Computed values

DFT-PBEsol gives Ni₈RhGa in Cmmm a bulk elastic modulus of 223 GPa.
DFT-PBEsol gives Y₂MgAl in P4/mmm a bulk elastic modulus of 55 GPa.
PET-MAD-S 1.6 (machine-learned potential) predicts that Hg₂SiTe₄ in P1 has a bulk elastic modulus of 19 GPa.
rVV10 gives TiWSe₄ in P2/m (at the lattice parameters of HfWSe₄) a bulk elastic modulus of 30 GPa.
r2SCAN+D4 gives Bi2AuTe5 in R-3m a bulk elastic modulus of 46 GPa.
DFT-r2SCAN predicts that ZrTiSbP in P6̄m2 has a bulk elastic modulus of 120 GPa.
DFT-r2SCAN predicts that SrCaSnN in Cmcm has a bulk elastic modulus of 49 GPa.
DFT-r2SCAN predicts that MnFe₄Ge₆ in C2 has a bulk elastic modulus of 106 GPa.
MACE-MPA-0 (machine-learned potential) predicts that Na₂AgAuS₂ in P6̄m2 (remark: doubtful: the cell is unstable against strain in DFT) has a bulk elastic modulus of 38 GPa.
DFT-r2SCAN gives CuZnAs in P6₃mc a bulk elastic modulus of 81 GPa.
r2SCAN+rVV10 gives La₄Ir₂Se in R3̄m a bulk elastic modulus of 45 GPa.
r2SCAN+U predicts that SrCoSeO₆ in C2 has a bulk elastic modulus of 120 GPa.